Simulation summary

crystal	symmetry	case	theory	result
NbTaCSe2	P3m1, #156	-	r²SCAN+rVV10	400–700 nm absorption cross section per volume of a sphere in water in the small-particle limit 13 μm²/μm³; 700–1350 nm absorption cross section per volume of a sphere in water in the small-particle limit 6.2 μm²/μm³
AlB2N3	Imm2, #44	pressure: 6 GPa	BEEF-vdW	computed bandgap energy 3.36 eV
MnSnSe4 (manganese tin selenide)	C2/m, #12	two-dimensional crystal, 1L	PBEsol+DMFT	largest lasting magnetic moment of any d shell in the paramagnetic regime 3.215 μB; maximum short-time (τ = 0) d-shell moment 3.438 μB
mercury(I) perrhenate (HgReO4)	P21/c, #14	-	r²SCAN+rVV10	V/N 16.4 A^3/atom
Ca2Rh12Si7 (calcium rhodium silicide)	P-3, #147	-	r²SCAN	spectral extent of optical hyperbolicity 0.00 eV; mean ε2 over 800–2500 nm (interband only, no Drude term) 41
Cs3PaSe4	Cmmm	-	r²SCAN+rVV10	energy offset between the first and second valence bands 0.36 eV
ordered ZnSn0.5Ge0.5P2 (101)	I-4, #82	top layer P, then Zn, P and Ge, from the bulk band edges	r²SCAN	valence band maximum below the vacuum level 5.37 eV
K4PH	C2/c, #15	-	r²SCAN+rVV10	computed bandgap energy 0.90 eV
CaPtMnSi2 (calcium platinum manganese silicide)	I-4m2, #119	-	HSE	lowest optical-branch frequency at the BZ center (negative for an imaginary mode) 117.1 1/cm
YAlGeO5	Pbam	(010) surface, ending in 2 O over Y, from the bulk band edges	r²SCAN	surface electron affinity χ 3.47 eV
Zn2Sr2SiN4	Pnma, #62	-	r²SCAN	magnetic moment per atom 0.00 μ_B/atom
ZnCuLa2As2O2	P-4m2, #115	300 K	r²SCAN	wavenumber below which vibrational modes carry 50% of the heat current 60 1/cm; wavenumber below which vibrational modes carry 90% of the heat current 361 1/cm